InRhIrHf [#119] was studied in MACE-MPA-0 (machine-learned potential), where its elastic constant C44 equals 100.5 GPa, its Poisson's ratio (Hill average) equals 0.341, its longitudinal speed of sound in a polycrystal equals 4.424 km/s, its transverse speed of sound in a polycrystal equals 2.171 km/s and its elastic Debye temperature equals 282.4 K.
Holes in Mg4P6N12S [I-43m] was studied in r2SCAN with spin–orbit coupling (remark: The holes are so heavy that they may hop rather than move in bands, which the calculation assumes), where its Seebeck coefficient at 900 K (doping 1e+18 per cm³) equals 877 μV/K, its Seebeck coefficient at 900 K (doping 1e+19 per cm³) equals 679 μV/K, its Seebeck coefficient at 900 K (doping 1e+20 per cm³) equals 480 μV/K and its Seebeck coefficient at 900 K (doping 1e+21 per cm³) equals 281 μV/K.
Within r2SCAN, ZrSiSe (zirconium silicon selenide) [#129] is found to have a nearest neighbours (Si–Si) of 2.55 Å and a nearest neighbours (Zr–Se) of 2.76 Å.
Cs2Sc2NpTe6 [C2/m] was studied in r2SCAN+rVV10, where its electron mass (along a) equals 2.3 m_e and its electron mass (along b) equals 3.0 m_e.
Within HLE17, the point defect V_Pd⁰ (site 4 of 4) in Pd₉Cr₂Sb [#123] (cell size N_atoms = 24) is found to have a density of states within about 0.4 eV of the Fermi level of 0.875 states/eV per atom, a spin polarisation near the Fermi level of 42.84 %, a net spin moment of the cell of 17.4 μB and a largest spin moment on one atom of 4.127 μB.
Within PBEsol, BiInO₂ [#166] is found to have a volume of 17 Å³/atom.
Within SevenNet-l3i5 (machine-learned potential), Pb₃H₄Br₂ [#164] (remark: without LO-TO splitting) is found to have a highest zone-center phonon of 884 cm-1.
BaSO₄ (barium sulfate) [#62] was studied in r2SCAN, where its formation energy equals -2.5 eV/atom. Experimentally, it has a formation enthalpy of -1473.2 kJ/mol (298 K).
GaBe₂CuS₄ [#82] was studied in r2SCAN, where its electronic permittivity by r2SCAN equals 5.94.
Sr3Bi2Se4Te2 [R-3m] was studied in HSE06+D3(BJ), where its lowest optical phonon at the zone centre (negative if imaginary) equals 26.35 cm⁻¹.
Within r2SCAN, BaSrSi2 [Amm2] is found to have a bulk modulus of 40 GPa.
Within r2SCAN, AlRhTiMg [#216] is found to have an electrons per atom (filled shells, Ti 3d) of 3.0, a band centre from the valence band top (filled shells, Ti 3d) of -1.44 eV, an electrons per atom (filled shells, Rh 4d) of 8.4, a band centre from the valence band top (filled shells, Rh 4d) of -2.73 eV, an electrons per atom (filled shells, Al 3p) of 2.9 and a band centre from the valence band top (filled shells, Al 3p) of -2.60 eV.
RbIn3O5 [Pnma] was studied in HSE06, where its calculated band gap equals 3.0 eV.
Within r2SCAN+rVV10, the point defect V_Te⁰ in BiHo₃K₄Te₈ [#166] (Te-rich environment, lattice site 18h, frac. coords 0.16 0.84 0.1) is found to have a unrelaxed formation energy of 3.81 eV and a change of net moment without 4f moments of 0.0 μB.
Within r2SCAN, PtIrRhNi [#99] is found to have a mean spins with what they induce (Ni) of 0.81 μB and a mean spins with what they induce (Rh) of 0.33 μB.
Bi₃Ba₅O [#140] was studied in r2SCAN+rVV10, where its bulk over shear modulus equals 1.43, its longitudinal sound speed equals 2.95 km/s, its transverse sound speed equals 1.77 km/s, its mean sound speed equals 1.96 km/s, its Debye temperature equals 173 K and its minimum lattice thermal conductivity equals 0.32 W/(m K).